{"formula": "HfIrPdZn", "sg": "F-43m, #216", "case": "iridium-193 Mössbauer spectra", "xc": "r²SCAN", "chemical isomer shift of Ir relative to iridium metal [mm/s]": 1.04, "quadrupole splitting ΔEQ of Ir [mm/s]": 0.00}
{"formula": "Sc8IrAu2", "sg": "C2/m, #12", "case": "iridium-193 Mössbauer spectra", "xc": "r²SCAN", "chemical isomer shift of Ir relative to iridium metal [mm/s]": 2.36}
{"formula": "Y2IrPd3Ge4", "sg": "P4mm, #99", "case": "iridium-193 Mössbauer spectra", "xc": "r²SCAN", "chemical isomer shift of Ir relative to iridium metal [mm/s]": 0.52}
{"formula": "TiIr4Zn3", "sg": "I4/mmm, #139", "case": "iridium-193 Mössbauer spectra", "xc": "r²SCAN", "chemical isomer shift of Ir relative to iridium metal [mm/s]": -0.54}
{"formula": "Sc4IrPd2Ag", "sg": "R-3m", "case": "193Ir Mössbauer spectrum", "xc": "r²SCAN", "chemical isomer shift of Ir relative to iridium metal [mm/s]": 2.00}
{"formula": "NbCoRhIr", "sg": "Pmmm, #47", "case": "iridium-193 Mössbauer spectra", "xc": "r²SCAN", "chemical isomer shift of Ir relative to iridium metal [mm/s]": 1.14}
{"formula": "V6Cr5Ir", "sg": "Immm, #71", "case": "iridium-193 Mössbauer spectra", "xc": "r²SCAN", "chemical isomer shift of Ir relative to iridium metal [mm/s]": 2.16}
{"formula": "ScIr2Zn", "sg": "P4/mmm", "case": "193Ir Mössbauer spectrum", "xc": "r²SCAN", "chemical isomer shift of Ir relative to iridium metal [mm/s]": -0.08}
{"formula": "Sr2TiIrO6", "sg": "C2/m, #12", "case": "iridium-193 Mössbauer spectra", "xc": "r²SCAN", "chemical isomer shift of Ir relative to iridium metal [mm/s]": -0.97}
{"formula": "MgIrPtAl", "sg": "F-43m, #216", "case": "iridium-193 Mössbauer spectra", "xc": "r²SCAN", "chemical isomer shift of Ir relative to iridium metal [mm/s]": -0.48, "quadrupole splitting ΔEQ of Ir [mm/s]": 0.00}
{"formula": "Zr3Ni2IrZn3", "sg": "P-62m, #189", "case": "iridium-193 Mössbauer spectra", "xc": "r²SCAN", "chemical isomer shift of Ir relative to iridium metal [mm/s]": 0.47}
{"formula": "LiMgIrCl6", "sg": "P-31c, #163", "case": "iridium-193 Mössbauer spectra", "xc": "r²SCAN", "chemical isomer shift of Ir relative to iridium metal [mm/s]": -2.07}
{"formula": "IrMoO6", "sg": "P2_1/c, #14", "case": "iridium-193 Mössbauer spectra", "xc": "r²SCAN", "chemical isomer shift of Ir relative to iridium metal [mm/s]": 0.89}
{"formula": "Rh2Ir2Pt", "sg": "P-3m1, #164", "case": "iridium-193 Mössbauer spectra", "xc": "r²SCAN", "chemical isomer shift of Ir relative to iridium metal [mm/s]": 0.19}
{"formula": "Nb6Rh5Ir", "sg": "Immm", "case": "193Ir Mössbauer spectrum", "xc": "r²SCAN", "chemical isomer shift of Ir relative to iridium metal [mm/s]": 1.42}
{"formula": "Sc8Ni2Ir", "sg": "C2/m, #12", "case": "iridium-193 Mössbauer spectra", "xc": "r²SCAN", "chemical isomer shift of Ir relative to iridium metal [mm/s]": 2.39}
{"formula": "SrIrPdAl2", "sg": "P4/nmm, #129", "case": "iridium-193 Mössbauer spectra", "xc": "r²SCAN", "chemical isomer shift of Ir relative to iridium metal [mm/s]": 1.57}
{"formula": "Ca2IrPdAl4", "sg": "Amm2, #38", "case": "iridium-193 Mössbauer spectra", "xc": "r²SCAN", "chemical isomer shift of Ir relative to iridium metal [mm/s]": 1.15}
{"formula": "Sc6IrPt5", "sg": "Cmmm", "case": "193Ir Mössbauer spectrum", "xc": "r²SCAN", "chemical isomer shift of Ir relative to iridium metal [mm/s]": 1.64}
{"formula": "IrBrCl2", "sg": "C2/m", "case": "193Ir Mössbauer spectrum", "xc": "r2SCAN+rVV10", "chemical isomer shift of Ir relative to iridium metal [mm/s]": -1.72}
{"formula": "Mg3IrBi", "sg": "Pmma, #51", "case": "iridium-193 Mössbauer spectra", "xc": "r²SCAN", "chemical isomer shift of Ir relative to iridium metal [mm/s]": 0.36}
{"formula": "TaRhIrPt", "sg": "Pmmm, #47", "case": "iridium-193 Mössbauer spectra", "xc": "r²SCAN", "chemical isomer shift of Ir relative to iridium metal [mm/s]": 0.35}
{"formula": "Nb14MoIr", "sg": "P4/mmm, #123", "case": "iridium-193 Mössbauer spectra", "xc": "r²SCAN", "chemical isomer shift of Ir relative to iridium metal [mm/s]": 1.37}
{"formula": "CoSb2-type IrN2", "case": "iridium-193 Mössbauer spectra", "xc": "r²SCAN", "chemical isomer shift of Ir relative to iridium metal [mm/s]": -0.48}
{"formula": "LaNiIr", "sg": "P-6m2, #187", "case": "iridium-193 Mössbauer spectra", "xc": "r²SCAN", "chemical isomer shift of Ir relative to iridium metal [mm/s]": 2.42}
{"formula": "TiRhIrIn", "sg": "F-43m", "case": "193Ir Mössbauer spectrum", "xc": "r²SCAN", "chemical isomer shift of Ir relative to iridium metal [mm/s]": 0.06, "quadrupole splitting ΔEQ of Ir [mm/s]": 0.00}